First-principles data

TiPd3 [Pmmn], +1.5% biaxial strain in the (001) plane | r2SCAN meta-GGA | E(ε) − E(0) 5.789 meV per atom | avg. in-plane stress (+ = tension) 4.183 GPa
delafossite CuLaO2, +1.2% biaxial strain parallel to (0001) | r2SCAN meta-GGA | E(ε) − E(0) 2.743 meV per atom | avg. in-plane stress (+ = tension) 1.996 GPa
chalcopyrite AgInSe2, +1.5% biaxial strain parallel to (110) | r2SCAN meta-GGA | E(ε) − E(0) 2.808 meV per atom | avg. in-plane stress (+ = tension) 1.072 GPa
YFeCd5 [P4/mmm], +1.6% biaxial strain in the (110) plane, other dimensions held | MACE-MPA-0 (machine-learned potential) (remark: not the ground state) | E(ε) − E(0) 4.294 meV per atom | avg. in-plane stress (+ = tension) 1.797 GPa
orthorhombic O2Si [C2221], +3.6% [100]/[010] shear strain | Vashishta (force field) | E(ε) − E(0) 1.040 meV per atom | shear component of the stress tensor 0.673 GPa
Ba4Mg4AsP3O2 [Amm2], -4.5% biaxial strain in the (010) plane, other dimensions held | r2SCAN meta-GGA (remark: doubtful: two programs disagree under PBEsol) | E(ε) − E(0) 43.38 meV per atom
scheelite-type NaO4I [I41/a], -0.5% biaxial strain in the (001) plane | DFT-LDA | E(ε) − E(0) 0.187 meV per atom | avg. in-plane stress (+ = tension) -0.478 GPa
rhombohedral Co2FeNi2 [R3m], -0.75% biaxial strain parallel to (0001) | MACE-MPA-0 (machine-learned potential) | E(ε) − E(0) 1.593 meV per atom | avg. in-plane stress (+ = tension) -3.110 GPa
Os2Fe4GaSn [Amm2], +2.4% biaxial strain in the (010) plane, other dimensions held | MACE-MPA-0 (machine-learned potential) | E(ε) − E(0) 14.96 meV per atom | avg. in-plane stress (+ = tension) 6.929 GPa
tetradymite (Bi2STe2), +2.4% [11-20]/[0001] shear strain | r²SCAN+rVV10 | E(ε) − E(0) 0.915 meV per atom | shear component of the stress tensor 0.379 GPa
chalcopyrite CuGaS2 [I-42d], +0.75% biaxial strain parallel to (001) | MS-PBEl | E(ε) − E(0) 0.365 meV per atom | avg. in-plane stress (+ = tension) 0.742 GPa
monoclinic C7H8N4Te [P21], -2% biaxial strain parallel to (010) | rVV10 | E(ε) − E(0) 0.300 meV per atom | avg. in-plane stress (+ = tension) -0.293 GPa